Simulation summary

Q: What does r2SCAN give for tetragonal LaPd$_2$F$_{11}$ (I4/mcm)?
A: The electron DOS effective mass is 2.2 m₀, the N$_c$ at 300 K is 8.1e+19 cm⁻³, the ΔE to next CB is 0.00 eV, the hole effective mass is 4.4 m₀, the m*$_{DOS}$,h is 5.2 m₀ and the effective density of states for holes at T = 300 K is 2.9e+20 cm⁻³.

Q: What does r²SCAN+rVV10 give for monoclinic Li$_2$Mg (C2/m)?
A: The ρ$_{calc}$ is 1.03 g/cm³, the energy relative to the most stable decomposition products is 7 meV/atom, the crystal binding energy relative to isolated atoms is 1.71 eV atom⁻¹ and the total density of states (TDOS) at E$_F$ is 0.45 per eV per atom.

Q: What does r²SCAN+rVV10 give for NaPdBr4 (P21/c, No. 14)?
A: The m*$_{DOS}$,h is 9.1 m₀, the effective density of states for holes at T = 300 K is 6.9e+20 cm⁻³ and the energy offset ΔE to the next same-spin valence band is 0.00 eV.

Task: estimate the r²SCAN+rVV10 result for iron diselenide (101) with a nickel subsulfide (10$\bar{1}$1) overlayer (remark: this method failed a lab check: work of separation).
Answer: W$_{sep}$ 1.31 J m⁻²

Q: What does r²SCAN+rVV10 give for orthorhombic LiTl$_2$SrI$_5$ (Cmc2$_1$)?
A: The magnitude of the Sr quadrupole coupling constant is 8.59 MHz and the highest Sr NQR frequency is 1.34 MHz.

Task: estimate the r2SCAN result for L12 AgAu3 (Pm-3m).
Answer: Ag 4d projected DOS at the Fermi level (states/eV per Ag atom) 0.036 and Au 5d projected DOS at the Fermi level (states/eV per Au atom) 0.089

Q: What does r²SCAN+rVV10 with dielectric-dependent hybrid r²SCAN band edges give for AlInAs$_2$ (112) [zincblende (110)] with a germanium (110) overlayer, coincidence cell 2 (remark: not checked against measurements)?
A: The band offset VBM(Ge) − VBM(AlInAs$_2$) is 0.78 eV and the band offset CBM(Ge) − CBM(AlInAs$_2$) is -0.20 eV.

Q: What does r2SCAN give for tetragonal MgZr$_2$Zn$_2$ (P4/mbm)?
A: The CIELAB lightness L* is 80, the CIE 1976 a* coordinate is 1, the b* value is 5 and the colour coordinate C* (CIELAB) is 5.